DFT results

Zn3BeO4 (I-42m, No. 121) by r²SCAN -> bandgap (r2SCAN, SOC not included) 2.14 eV
Rb3SiTe3 (C2/m, No. 12) by r²SCAN -> bandgap (r2SCAN, SOC not included) 2.15 eV